Simulation summary

Fe3 Ni4 W1 in #139 was studied in SevenNet-l3i5 (machine-learned potential), where its volume of the unit cell equals 186.4 Å³ and its number of atoms in the cell equals 16.
Within r²SCAN+U, Fe2 Li3 O8 Si2 in #1 is found to have a cell volume (Z = 1) of 164.6 Å³.
CrRu3 in Imm2 was studied in mBEEF, where its cell volume (8 atoms) equals 102.2 Å³ and its volume per atom equals 12.77 Å³.
Cu4 Rh1 W1 in #216 was studied in HISS, where its volume of the unit cell (Z = 4) equals 293.7 Å³.
NiAs-type FeTe was studied in r2SCAN meta-GGA (remark: doubtful), where its unit cell volume (Z = 2) equals 79.79 Å³.
Al1 Au1 Cd2 Te4 in #121 was studied in HSE06 hybrid DFT, where its cell volume V equals 521.5 Å³ and its number of atoms in the cell equals 16.
In1 Ni2 Sn2 in #156 was studied in r2SCAN meta-GGA, where its volume of the unit cell equals 90.44 Å³ and its number of formula units Z equals 1.
Li4 P2 Sr1 in #65 was studied in DFT-LDA, where its unit cell volume equals 249.0 Å³ and its number of formula units Z equals 2.
Within r2SCAN meta-GGA, PrAuAl in Pnma is found to have a cell volume of 271.0 Å³ and a number of formula units Z of 4.
Within DFT (PBEsol), Cu1 Ga1 In1 O4 in #160 is found to have a volume of the unit cell (hexagonal axes, Z = 3) of 242.5 Å³ and a volume per atom of 11.55 Å³.
Within DFT (PBEsol), Mn1 Ni6 Pd1 in #123 is found to have a unit cell volume (8 atoms) of 89.24 Å³.
Within MACE-MPA-0 (machine-learned potential), Ca1 O3 Ti1 in #148 is found to have a unit cell volume (hexagonal axes, 30 atoms) of 373.1 Å³ and a volume per atom of 12.44 Å³.